Calculated properties

LaLi [Pm-3m, no. 221] | vdW-DF-C09 | volume of the conventional unit cell 55.31 Å³ | number of formula units Z 1
WMoS3O [Imma] | PBEsol | unit cell volume (24 atoms) 385.5 Å³ | volume per atom 16.06 Å³
Pd2Ni2GeTa [P4mm] | r2SCAN | unit-cell volume (Z = 1) 86.21 Å³ | volume per atom 14.37 Å³
MgFeCo$_{2}$ [Fm-3m, no. 225] | r2SCAN | volume of the unit cell 194.9 Å³ | number of formula units Z 4 | volume per atom 12.18 Å³
Y3GaInN5 [Imm2] | r2SCAN | unit cell volume 267.9 Å³ | number of atoms in the cell 20
Al$_{19}$VTe$_{10}$S$_{20}$ [P1, no. 1] | r2SCAN+rVV10 | volume of the unit cell (50 atoms) 1262 Å³
MgVO$_{2}$ [R-3m, no. 166] | r2SCAN+U | unit cell volume (hexagonal axes, Z = 3) 115.9 Å³ | volume per atom 9.660 Å³
ScAgLiAl [F-43m] | MACE-MPA-0 (machine-learned potential) | cell volume 275.0 Å³ | number of atoms in the cell 16 | volume per atom 17.19 Å³
K2Li3Br5 [C2/m] | SevenNet-l3i5+D3(BJ) (machine-learned potential) | volume of the conventional unit cell 522.9 Å³ | number of formula units Z 2
BeAlBS$_{4}$ [I-4, no. 82] | r2SCAN | volume of the unit cell (14 atoms) 230.2 Å³ | volume per atom 16.44 Å³
Cu2HPS4 [P1] | r2SCAN | volume of the conventional unit cell (Z = 1) 134.3 Å³
CaYAgS$_{3}$ [P2$_{1}$/m, no. 11] | MACE-MPA-0 (machine-learned potential) | volume of the conventional unit cell (Z = 2) 271.8 Å³